{"compound": "orthorhombic SrPdSn4", "space_group": "Cmcm, No. 63", "method": "DFT (r2SCAN)", "formation enthalpy [eV/atom]": -0.43}
{"compound": "cubic RuZn6", "space_group": "Fm-3m, No. 225", "system": "indium-for-zinc substitution, 1-in-24 replacement", "method": "BEEF-vdW", "remark": "doubtful: it includes the strain energy of another functional's geometry", "substitution energy [eV]": 0.74}
{"compound": "Sr3IrAu", "space_group": "C2/m", "method": "DFT (r2SCAN)", "C11 [GPa]": 37.5, "C12 [GPa]": 17.3, "C13 [GPa]": 12.5, "C22 [GPa]": 72.0, "C23 [GPa]": 23.8, "C33 [GPa]": 55.2}
{"compound": "Th4Ni2C5", "space_group": "P2/m", "method": "DFT (r2SCAN)", "crystal density [g/cm³]": 10.49, "decomposition energy ΔE_d (compound minus competing phases) [meV per atom]": 48, "atomization energy per atom [eV/atom]": 6.85, "density of states at the Fermi level [per eV per atom]": 0.54}
{"compound": "orthorhombic Al2Te2Se", "space_group": "Imm2, No. 44", "method": "r2SCAN+rVV10", "Pugh's ratio B/G": 1.58, "longitudinal sound velocity v_L [km/s]": 3.57, "speed of sound (transverse waves) [km/s]": 2.09, "average elastic wave velocity v_m [km/s]": 2.32, "T_Debye [K]": 223, "κ_ph,min [W/m-K]": 0.45}
{"compound": "monoclinic Cu3S2Cl2", "space_group": "P2/m, No. 10", "method": "hybrid DFT (HSE06)", "maximum magnitude of the atomic-sphere moment μ(Cu) [μB]": 0.23}
{"compound": "tetragonal Fe2RhAu(100) surface", "space_group": "I4/mmm, No. 139", "system": "7.6 Å thick film", "method": "MS-B86bl", "work function Φ [eV]": 4.60}
{"compound": "tetragonal Ag2GaAsSe4", "space_group": "I-4, No. 82", "method": "r2SCAN+rVV10", "electron DOS effective mass [m_e]": 0.94, "effective conduction band density of states (300 K) [cm^-3]": 2.3e+19, "spacing of the two lowest CBs [eV]": 0.43, "effective mass of holes [m_e]": 0.76, "m*_DOS,h [m_e]": 1.9, "hole effective density of states (Nv) at room temperature [cm^-3]": 6.7e+19}
{"compound": "CrIrPd2", "space_group": "P4/mmm", "method": "DFT (r2SCAN)", "unscreened intraband plasma energy [eV]": 5.58, "minimum Drude plasma frequency over polarization directions [eV]": 5.44, "lowest bulk plasmon energy [eV]": 21.77, "localised surface plasmon Q factor (−ε_1/ε_2) for 633 nm light": 0.84, "α_s (opaque sample) [%]": 26, "VLT (10 nm film) [%]": 21}
{"compound": "ordered Hf0.5Zr0.5O2", "space_group": "Pc, No. 7", "system": "complex of an aluminum-for-hafnium substitution and a magnesium-for-hafnium substitution, ordered alloy", "method": "hybrid DFT (HSE06)", "remark": "the host may rearrange around Al_Hf–Mg_Hf(0); the host may rearrange around Al_Hf–Mg_Hf(-1)", "(0/1-) charge transition level above the VBM [eV]": 1.07, "(0/1-) charge transition level below the CBM [eV]": 4.51}
{"compound": "Mn2OF3", "space_group": "Imma", "method": "r2SCAN+U shifted to the HSE06 gap", "n(0)": 2.15, "optical dielectric constant": 4.63, "589 nm refractive index": 3.31, "Δn(λ → ∞)": 0.474, "Δn at 589 nm": 1.399, "lowest photon energy with direct absorption coefficient α_dir ≥ 1 μm⁻¹ [eV]": 1.46}
{"compound": "hexagonal La3CuGeS7", "space_group": "P63, No. 173", "system": "lanthanum antisite on the germanium site, growth conditions giving the lowest defect formation energy", "method": "r2SCAN with HSE06 band edges", "formation energy E_f of the defect with charge +1 for a Fermi level at the top of the valence band [eV]": 2.26, "formation energy E_f of the defect with charge -1 for a Fermi level at the top of the valence band [eV]": 3.42}
{"compound": "cubic LaZnCu4", "space_group": "F-43m, No. 216", "system": "in the unit cell of LaAuCu4", "method": "hybrid DFT (HSE06)", "density of states N(E) averaged over approximately E_F ± 0.2 eV [states/eV per atom]": 0.389}
{"compound": "tetragonal K2NaSbO4", "space_group": "I-4, No. 82", "method": "DFT (r2SCAN)", "cell length a [Å]": 6.174, "c lattice constant [Å]": 7.605, "crystal density [g/cm³]": 3.287, "mean nearest-neighbour distance [Å]": 2.160}
{"compound": "monoclinic Cr2TiSe4", "space_group": "C2/m, No. 12", "method": "DFT (r2SCAN)", "principal EFG component V_zz at the Cr site [×10²¹ V/m²]": -0.69, "η of the EFG at Cr": 0.11, "absolute value of eQV_zz/h at the chromium nucleus [MHz]": 2.49, "highest NQR transition frequency for Cr [MHz]": 1.25, "principal EFG component V_zz at the Ti site [×10²¹ V/m²]": -2.63, "η of the EFG at Ti": 0.87}
{"compound": "orthorhombic Sr3Rh2Ga9", "space_group": "Immm, No. 71", "method": "DFT (r2SCAN)", "g(E_F) [per eV per atom]": 0.33}